First-principles data

According to r2SCAN meta-GGA, orthorhombic Y₂FeSi₂ (space group Immm, #71) has an Y-site V_zz of -0.83 ×10²¹ V/m², an Y quadrupolar asymmetry parameter η_Q of 0.15, a Fe-site V_zz of -4.69 ×10²¹ V/m², a Fe quadrupolar asymmetry parameter η_Q of 0.65, a Si-site V_zz of 4.61 ×10²¹ V/m² and a Si quadrupolar asymmetry parameter η_Q of 0.32.
According to r2SCAN meta-GGA, tetragonal Zr₂TlIn (space group P4/mmm, #123) has a bulk modulus B of 99 GPa.
At the r2SCAN meta-GGA level, Ba2TaO4 (space group I4/mmm) shows a Drude plasma energy ħΩ_p of 3.34 eV, a √⟨v_F²⟩ of 4.89 ×10⁵ m/s, a ρ_0 × λ of 22.8 ×10⁻¹⁶ Ω m², an ω_p,min of 2.38 eV, a Drude plasma energy (maximum over directions) of 3.72 eV and a ρλ product along the best axis of 19.3 ×10⁻¹⁶ Ω m².
At the r2SCAN+rVV10 level, monoclinic Au₂SeS (space group Cm, #8) (calculated at 600 K) shows a lattice thermal conductivity (κ_l) along [100] of 1.1 W/m-K, a κ_ph ∥ b of 7.6 W/m-K and a phonon thermal conductivity parallel to c of 3.4 W/m-K.
At the mBEEF level, Ba2Au6SiGe (space group P4mm) (at 2 GPa) (remark: doubtful: the k-mesh, or the interpolation on it, may be too coarse) shows a mean density of states in a window of roughly ±0.2 eV centred on E_F of 0.452 states/eV per atom.
According to r2SCAN meta-GGA, monoclinic Y₂Nb₃Si₄ (space group P2₁/c, #14) has an interband ε_2 at 0.5 eV of 45, an interband ε_2 at 0.75 eV of 32, an interband ε_2 at 1 eV of 32, an interband ε_2 at 1.25 eV of 28, an interband ε_2 at 1.5 eV of 22 and an interband ε_2 at 2 eV of 17.
At the r2SCAN meta-GGA level, cubic CrZn₆ (space group Fm3̄m, #225) shows a stiffness matrix element C11 of 126 GPa, a stiffness matrix element C12 of 62.6 GPa and a stiffness matrix element C44 of 66.7 GPa.
According to r2SCAN+rVV10, tetragonal C₂₀H₂₀CuF₆N₄P (space group I4̄, #82) has a calculated min. direct gap of 2.08 eV.